When Sc2MnRu2Sn (space group C2/m) is calculated with HISS (remark: doubtful: it includes the strain energy of another functional's geometry), the energy relative to the composition-weighted average of Sc$_2$Ru$_3$Sn and Sc$_2$Mn$_3$Sn in their P$\bar{3}$m1 forms is -60.62 meV/atom.